{"compound": "Ti3Ru2Au", "space_group": "P4/mmm", "method": "r²SCAN", "interband ε2 (0.5 eV)": 37, "interband ε2 (0.75 eV)": 32, "interband ε2 (1 eV)": 37, "interband ε2 (1.25 eV)": 31, "interband ε2 (1.5 eV)": 27, "interband ε2 (2 eV)": 27}
{"compound": "Ca2In3Bi3", "space_group": "Pmmm, No. 47", "method": "r2SCAN+rVV10", "interband ε2 (3 eV)": 8.2, "interband ε2 (5 eV)": 5.3}